When P2 Se6 Te1 (space group R3, #146) is calculated with r2SCAN with spin–orbit coupling (remark: The undoped crystal's own electrons and holes change the coefficient by 10 μV/K or more up to 10¹⁸ per cm³ at 900 K, and the second set's often at heavier doping and lower temperature too. Those values hang on the gap, and on giving electrons and holes the same relaxation time. r2SCAN usually makes a gap too narrow. HSE06 gives these bands a gap of 1.58 eV), the σa/τ (undoped, 600 K) is 4.5e-05 ×10¹⁸ per Ω m s, the σa/τ (undoped, 900 K) is 0.0047 ×10¹⁸ per Ω m s, the c-axis electrical conductivity per relaxation time σ/τ of the undoped material at 600 K is 3.3e-05 ×10¹⁸ per Ω m s and the c-axis electrical conductivity per relaxation time σ/τ of the undoped material at 900 K is 0.0034 ×10¹⁸ per Ω m s.

We ran r2SCAN with spin–orbit coupling on CaAl2Te4 (space group P4/nbm) and found that its σ/τ at zero doping and T = 900 K is 0.00039 ×10¹⁸ per Ω m s.

When BaAu2SnSeS3 (space group P1) is calculated with r2SCAN with spin–orbit coupling (remark: The undoped crystal's own electrons and holes change the coefficient by 10 μV/K or more up to 10¹⁸ per cm³ at 900 K, and the second set's often at heavier doping and lower temperature too. Those values hang on the gap, and on giving electrons and holes the same relaxation time. r2SCAN usually makes a gap too narrow. HSE06 gives these bands a gap of 1.42 eV), the undoped electrical conductivity over relaxation time along the best-conducting direction at 600 K is 0.00031 ×10¹⁸ per Ω m s, the undoped electrical conductivity over relaxation time along the best-conducting direction at 900 K is 0.013 ×10¹⁸ per Ω m s, the intrinsic conductivity per relaxation time σ/τ at 600 K along the second most conductive axis is 0.00024 ×10¹⁸ per Ω m s, the intrinsic conductivity per relaxation time σ/τ at 900 K along the second most conductive axis is 0.0097 ×10¹⁸ per Ω m s, the undoped conductivity-to-relaxation-time ratio in the third most conductive principal direction at 600 K is 0.00023 ×10¹⁸ per Ω m s and the undoped conductivity-to-relaxation-time ratio in the third most conductive principal direction at 900 K is 0.0094 ×10¹⁸ per Ω m s.

We ran r2SCAN with spin–orbit coupling on Cd1 S1 Se4 Zn4 (space group Imm2, #44) and found that its σa/τ (undoped, 900 K) is 0.00017 ×10¹⁸ per Ω m s, its intrinsic σ/τ along b at 900 K is 0.00016 ×10¹⁸ per Ω m s and its c-axis electrical conductivity per relaxation time σ/τ of the undoped material at 900 K is 0.00016 ×10¹⁸ per Ω m s.

When Au2SnS3 (space group Cmc21) is calculated with r2SCAN with spin–orbit coupling, the σa/τ (undoped, 900 K) is 0.0015 ×10¹⁸ per Ω m s, the intrinsic σ/τ along b at 900 K is 0.0019 ×10¹⁸ per Ω m s and the c-axis electrical conductivity per relaxation time σ/τ of the undoped material at 900 K is 0.0026 ×10¹⁸ per Ω m s.

We ran r2SCAN with spin–orbit coupling on chalcopyrite ZnGeAs₂ (remark: The undoped crystal's own electrons and holes change the coefficient by 10 μV/K or more up to 10¹⁹ per cm³ at 900 K, and the second set's often at heavier doping and lower temperature too. Those values hang on the gap, and on giving electrons and holes the same relaxation time. r2SCAN usually makes a gap too narrow. HSE06 gives these bands a gap of 0.96 eV) and found that its σa/τ (undoped, 300 K) is 2.3e-05 ×10¹⁸ per Ω m s, its σa/τ (undoped, 600 K) is 0.013 ×10¹⁸ per Ω m s, its σa/τ (undoped, 900 K) is 0.14 ×10¹⁸ per Ω m s, its c-axis electrical conductivity per relaxation time σ/τ of the undoped material at room temperature is 2.6e-05 ×10¹⁸ per Ω m s, its c-axis electrical conductivity per relaxation time σ/τ of the undoped material at 600 K is 0.014 ×10¹⁸ per Ω m s and its c-axis electrical conductivity per relaxation time σ/τ of the undoped material at 900 K is 0.15 ×10¹⁸ per Ω m s.

When antiperovskite Ba3SnO (space group Pm-3m) is calculated with r2SCAN with spin–orbit coupling (remark: The undoped crystal's own electrons and holes change the coefficient by 10 μV/K or more up to 10¹⁹ per cm³ at 300 K, up to 10²⁰ at 600 K and up to 10²⁰ at 900 K, and the second set's often at heavier doping and lower temperature too. Those values hang on the overlap, and on giving electrons and holes the same relaxation time. r2SCAN can close a real gap. HSE06 gives these bands a gap of 0.04 eV), the σ/τ at zero doping and T = 300 K is 2.0 ×10¹⁸ per Ω m s, the σ/τ at zero doping and T = 600 K is 4.8 ×10¹⁸ per Ω m s and the σ/τ at zero doping and T = 900 K is 8.3 ×10¹⁸ per Ω m s.

When Ag1 F5 Pt1 (space group C2/c, #15) is calculated with r2SCAN with spin–orbit coupling (remark: The undoped crystal's own electrons and holes change the coefficient by 10 μV/K or more up to 10²⁰ per cm³ at 600 K and up to 10²¹ at 900 K, and the second set's often at heavier doping and lower temperature too. Those values, of which some even have their sign reversed, hang on the gap, and on giving electrons and holes the same relaxation time. r2SCAN usually makes a gap too narrow. HSE06 gives these bands a gap of 1.82 eV; The holes are so heavy that they may hop rather than move in bands, which the calculation assumes), the undoped conductivity-to-relaxation-time ratio in the third most conductive principal direction at room temperature is 8e-05 ×10¹⁸ per Ω m s, the undoped conductivity-to-relaxation-time ratio in the third most conductive principal direction at 600 K is 0.019 ×10¹⁸ per Ω m s and the undoped conductivity-to-relaxation-time ratio in the third most conductive principal direction at 900 K is 0.11 ×10¹⁸ per Ω m s.